Simulation summary

Ac3Al2VO9 (P-3m1) | r²SCAN+U | Curie Weiss temperature: -9.3 K
double perovskite Sr2YOsO6 | DFT-r2SCAN | Curie Weiss temperature: -265 K
Fe1 O12 V4 (P1) | r²SCAN+U | Curie Weiss temperature: -1.8 K
Al1 Cu1 F6 Ni1 (P-31c) | r²SCAN+U | Curie Weiss temperature: -0.46 K